- (110)-oriented Ca2W2N5 surface [C2/m], t_film = 14.0 Å: DFT-r2SCAN surface ionisation energy 1.79 eV
- K3ScBr6 [P21/c]: r2SCAN+rVV10 K 3p orbital occupancy per atom 6.0, band center ε_3p − E_VBM of occupied K states -11.69 eV, Sc 3d orbital occupancy per atom 1.5, Br 4p orbital occupancy per atom 5.6, band center ε_4p − E_VBM of occupied Br states -1.00 eV
- rubidium polyphosphate [P2_1/c]: DFT-r2SCAN m*_DOS (electrons) 0.49 m_0, N_c at 300 K 8.5e+18 per cm³, energy difference between the first and second conduction bands 1.01 eV, hole effective mass m_p* 13 m_0, DOS effective mass m*_DOS (holes) 12 m_0, effective DOS N_v (T = 300 K) 1.1e+21 per cm³
- (11-20)-oriented Ti4Co3Pd surface [R-3m], t_film = 10.6 Å: DFT-PBEsol net spin moment 0.03 μB per atom
- Co2B3 [P6_3/mmc]: TASK DOS within ~0.2 eV of E_F 0.432 states/eV per atom
- RbKFe2S4 [C2]: r2SCAN+rVV10 shifted to the HSE06 gap calculated absorption onset relative to the band gap 0.18 eV, photon energy at which the direct absorption coefficient reaches 10 μm⁻¹ 3.00 eV, direct contribution to the absorption coefficient at 589 nm 0.00 per μm, ideal solar cell efficiency for a 0.5 μm thick absorber with direct absorption only 9.1 %
- Zr2Rh2Ge [C2/c]: DFT-r2SCAN cell volume per atom 17.4 Å³ per atom
- SnSi3 [Cm], -1.5% biaxial strain in the (001) plane: r2SCANh calculated energy band gap 0.82 eV
- (11-20)-oriented LaBiTe3 surface [R3m]: r2SCAN+rVV10 specific surface energy 0.61 J/m2
- Sr2RhSbO6 [P2_1/c], Li substitutional on Sr: r2SCAN with HSE06 band edges acceptor ionization energy (−/0) 0.12 eV, E_CBM - E(−/0) 1.91 eV
- MgZn7O8 [P3m1]: r2SCAN+SOC intrinsic conductivity normalised by the relaxation time τ at 900 K 0.00069 ×10¹⁸ per Ω m s
- RuIn3 [P4_2/mnm]: DFT-r2SCAN splitting of the top two valence bands 0.00 eV
- HfAu5 [C2/m], (100) surface, 17.6 Å film: r2SCAN+SOC (remark: doubtful) DOS within ~0.2 eV of E_F 0.401 states/eV per atom
- GeZr2S3Se3 [P3m1], +0.75% biaxial strain in the (10-10) plane: DFT (LDA) strain energy 0.651 meV/atom, mean biaxial stress (tension positive) 0.638 GPa
- KNaAl2Sb8 [Pm]: phonons at Γ and the response to a field (r2SCAN+rVV10) relative permittivity ε_r (static, AMSET input) 22.9, effective polar-mode energy E_po 9 meV
- Ti6Ga5Al [C2/m]: DFT-r2SCAN V_zz at the Al nucleus -2.97 ×10²¹ V/m², asymmetry parameter of the electric field gradient at Al 0.08, magnitude of the Al quadrupole coupling constant 10.5 MHz, maximum aluminum nuclear quadrupole resonance (NQR) frequency 3.15 MHz
- Pm-3m RuAl(110) on Cmc21 BaZnF4(010): r2SCAN+rVV10 (remark: this method failed a lab check: work of separation) ideal work of separation (W_sep) 0.55 J/m2
- BaCaZn3 [Cmcm]: DFT-r2SCAN real dielectric function ε_1(633 nm) -13, imaginary permittivity ε″ at 633 nm 8.2
- P63/mmc AuSn(10-11) on Pnma Ca2Ge(100): r2SCAN+rVV10 minimum interfacial distance 2.52 Å
- P4/nmm BaHBr (101)/F-43m ZnSe (110) interface: r2SCAN+rVV10 with HSE06 band edges valence band discontinuity ΔE_v (positive if higher in BaHBr) -1.23 eV, conduction band discontinuity ΔE_c (positive if higher in BaHBr) 0.51 eV
- YPdAg [Pnma], start: r²SCAN: G0W0@r2SCAN hot-electron lifetime at 2 eV (G0W0) 5.6 fs, single-shot GW inelastic MFP of excited electrons at 2 eV 1.4 nm, hot-hole lifetime at 2 eV (G0W0) 9.1 fs, G0W0 hole inelastic mean free path at 2 eV 2.3 nm, single-shot GW inelastic MFP of excited electrons at 5 eV 0.4 nm
- BaPt(AsO4)2 [C2/m]: DFT-r2SCAN average Ba vibrational frequency ω_av 84 1/cm, average Pt vibrational frequency ω_av 202 1/cm, average As vibrational frequency ω_av 325 1/cm, average O vibrational frequency ω_av 472 1/cm
- AsS2 [P2_1], Ga substitutional on S (site 3 of 8), 1 out of 16: r2SCAN+rVV10 a 7.114 Å, unit-cell edge length b 10.11 Å, unit cell dimension c 8.085 Å, mean distance between the dopant and the closest atom 2.285 Å, ΔV_atom/V_atom 1.289 %
- Cs5BiMo4O16 [C2/c]: DFT-r2SCAN E_above_hull 0.0 meV/atom, cohesive energy 5.03 eV atom⁻¹, volumetric mass density 4.78 g/cm3, spin-orbit-corrected formation energy per atom -2.173 eV atom⁻¹